DFT results

Q: What does DFT-r2SCAN give for 2-MnP4 (space group P-1)?
A: The unit-cell volume is 145.0 Å³, the number of formula units Z is 2 and the volume per atom is 14.50 Å³.